AlNi12P3 (P4/mmm), (100) in-plane biaxial strain of +0.8% by DFT-PBEsol → density of states N(E) averaged over approximately E_F ± 0.4 eV 0.755 states/eV per atom, E(ε) − E(0) 1.250 meV per atom, mean in-plane stress σ_∥ (positive = tensile) 2.334 GPa
CsCl-type RuSi (Pm-3m), Li substituting for Ru, 1 out of 16 by BEEF-vdW → density of states N(E) averaged over approximately E_F ± 0.4 eV 0.209 states/eV per atom
rhombohedral Sb (R-3m), Au substituting for Sb, 1 in 32 by r²SCAN+rVV10 → density of states N(E) averaged over approximately E_F ± 0.4 eV 0.285 states/eV per atom
In5PtBa (P4/mmm), neutral Pt-on-In antisite defect (3-fold site), simulation box of 28 atoms by r²SCAN+SOC → density of states N(E) averaged over approximately E_F ± 0.4 eV 0.391 states/eV per atom
Cu2Ni3Co3 (Pmn2_1) by BEEF-vdW → density of states N(E) averaged over approximately E_F ± 0.4 eV 1.109 states/eV per atom, electron spin polarization in an energy window around E_F -68.79 %, maximum atom-resolved spin moment 1.673 μ_B
Co4Ta3Ge2Si2 (Immm) by DFT-r2SCAN → density of states N(E) averaged over approximately E_F ± 0.4 eV 0.472 states/eV per atom
HfPt2Ag (P4/mmm), neutral C interstitial, 32-atom cell by mBEEF → density of states N(E) averaged over approximately E_F ± 0.4 eV 0.274 states/eV per atom
PtRhVTi (Pmmm) by DFT-PBEsol → density of states N(E) averaged over approximately E_F ± 0.4 eV 1.074 states/eV per atom, highest zone-center phonon frequency of the computed cell 292.8 cm-1, V2RhPt–Ti2RhPt mixing energy (P4/mmm endmembers as reference) 22.69 meV per atom
Ba5As3 (P6_3/mcm), +4.5% biaxial strain in (0001), no Poisson relaxation by DFT-r2SCAN → density of states N(E) averaged over approximately E_F ± 0.4 eV 0.392 states/eV per atom, mean in-plane stress σ_∥ (positive = tensile) 3.412 GPa
CoFe7 (P-6m2) by HISS (remark: doubtful: the cells may be in different spin or electronic states, so their differences needn't come from the stated change) → density of states N(E) averaged over approximately E_F ± 0.4 eV 0.650 states/eV per atom
HfZnLaAs3 (P2_1/m) by DFT-r2SCAN → density of states N(E) averaged over approximately E_F ± 0.4 eV 0.113 states/eV per atom
Cu4AgCa (F-43m), neutral Cu-on-Ag antisite defect, simulation box of 24 atoms by HSE03 → density of states N(E) averaged over approximately E_F ± 0.4 eV 0.337 states/eV per atom
Ga3CuLa (Fmm2) by optB88-vdW → density of states N(E) averaged over approximately E_F ± 0.4 eV 0.331 states/eV per atom
GaIrY2 (P4/mmm), neutral Ir vacancy, simulation box of 32 atoms by DFT-r2SCAN → density of states N(E) averaged over approximately E_F ± 0.4 eV 0.485 states/eV per atom
Cu5Pt4 (I4/mmm) by DFT-r2SCAN → density of states N(E) averaged over approximately E_F ± 0.4 eV 0.703 states/eV per atom
VNbO4 (Pmma), neutral Nb vacancy, 24-atom cell by mBEEF (remark: doubtful: the average over energy may be far from the value at the Fermi level itself, and can even change the other way) → density of states N(E) averaged over approximately E_F ± 0.4 eV 0.119 states/eV per atom
SnBi3Ag12 (P4/mmm) by DFT-r2SCAN → density of states N(E) averaged over approximately E_F ± 0.4 eV 0.302 states/eV per atom
CoSeS (Pmn2_1), without spin polarization by DFT-PBEsol → density of states N(E) averaged over approximately E_F ± 0.4 eV 0.743 states/eV per atom, ΔE vs. the FM-initialized calculation 0.70 meV per Co atom
Pt4La (I4/mmm) by LDA+SOC → density of states N(E) averaged over approximately E_F ± 0.4 eV 0.996 states/eV per atom
LuSe2 (Pmmn), -1.5% uniaxial strain along [100] by DFT-HSE06 → density of states N(E) averaged over approximately E_F ± 0.4 eV 0.109 states/eV per atom
Fe7Rh (Im-3m), neutral Fe vacancy (next to 6 Fe and 2 Rh), 32-atom cell by WC → density of states N(E) averaged over approximately E_F ± 0.4 eV 0.974 states/eV per atom, electron spin polarization in an energy window around E_F -4.32 %, net spin magnetisation per cell 71.74 μ_B, maximum atom-resolved spin moment 2.613 μ_B
Pt4ThLaSi4 (C2/m) by DFT-PBEsol → density of states N(E) averaged over approximately E_F ± 0.4 eV 0.578 states/eV per atom
Rh2MgSi (P4/mmm), neutral Rh-on-Si antisite defect, simulation box of 32 atoms by HSEsol (remark: doubtful: a missing or small moment may come from starting with too little spin, or none) → density of states N(E) averaged over approximately E_F ± 0.4 eV 0.279 states/eV per atom
W3C (Pnma) by MS-PBEl → density of states N(E) averaged over approximately E_F ± 0.4 eV 0.421 states/eV per atom